{"compound": "Hf3Nb4N7", "space_group": "C2/m", "method": "PBEsol+DMFT", "electronic heat capacity coefficient [mJ/(mol K²)]": 7.35}
{"compound": "Na2LuMoO4(PO4)", "space_group": "Ibca", "method": "DFT-r2SCAN", "CV,m at 50 K [J/(mol K)]": 60, "CV,m at 100 K [J/(mol K)]": 124, "CV,m at 200 K [J/(mol K)]": 198, "CV,m at 298 K [J/(mol K)]": 238, "CV,m at 600 K [J/(mol K)]": 291, "CV,m at 1000 K [J/(mol K)]": 311}
{"compound": "Zn2Ga7Al2", "space_group": "C2/m", "method": "DFT-r2SCAN", "energy above the hull (EAH) [meV atom⁻¹]": 125, "crystal binding energy relative to isolated atoms [eV per atom]": 2.60, "Fermi-level density of states [per eV per atom]": 0.32, "bare linear specific-heat coefficient γb [mJ/(mol K²)]": 8.2, "crystal density [g/cm³]": 5.71}
{"compound": "tetragonal SnNbSc", "space_group": "P4/nmm", "method": "PBEsol+DMFT", "electronic heat capacity coefficient [mJ/(mol K²)]": 9.507}
{"compound": "monoclinic ordered CaSe0.25S0.75", "space_group": "P2/c", "method": "DFT-r2SCAN", "CV,m at 50 K [J/(mol K)]": 9.4, "CV,m at 100 K [J/(mol K)]": 28.4, "CV,m at 200 K [J/(mol K)]": 42.6, "CV,m at 298 K [J/(mol K)]": 46.4, "CV,m at 600 K [J/(mol K)]": 49.0, "CV,m at 1000 K [J/(mol K)]": 49.6}
{"compound": "tetragonal InRu2Y3", "space_group": "P4/mmm", "system": "under biaxial strain of -2% in the (110) plane", "method": "PBEsol+DMFT", "electronic heat capacity coefficient [mJ/(mol K²)]": 7.608}
{"compound": "filled skutterudite Ru4CaAs12", "method": "DFT-r2SCAN", "energy above the hull (EAH) [meV atom⁻¹]": 23, "crystal binding energy relative to isolated atoms [eV per atom]": 4.08, "Fermi-level density of states [per eV per atom]": 0.32, "bare linear specific-heat coefficient γb [mJ/(mol K²)]": 12.6, "crystal density [g/cm³]": 7.18}
{"compound": "hexagonal TiZrHf", "space_group": "P-6m2", "method": "DFT-r2SCAN", "energy above the hull (EAH) [meV atom⁻¹]": 47, "crystal binding energy relative to isolated atoms [eV per atom]": 5.56, "Fermi-level density of states [per eV per atom]": 0.86, "bare linear specific-heat coefficient γb [mJ/(mol K²)]": 6.06, "crystal density [g/cm³]": 8.42, "formation energy E_f calculated with spin–orbit coupling (SOC) [eV per atom]": 0.020}